Calculated properties

crystal	space group	functional	result
Ra(PF6)2	P1	r2SCAN+rVV10	phosphorus 3p occupation number per atom 0.8; occupied P 3p band center relative to the valence band maximum -5.23 eV; fluorine 2p occupation number per atom 5.6; occupied F 2p band center relative to the valence band maximum -2.20 eV
Y3Rh2PtZn3	P-62m	r²SCAN	Zn quadrupolar coupling magnitude 4.22 MHz; highest-frequency Zn NQR line 1.13 MHz
Tl2ICl	R3m	r2SCAN+rVV10	formation energy -0.92 eV per atom
spinel zinc gallate	-	GGA-PBEsol	net spin moment 0.00 μB/atom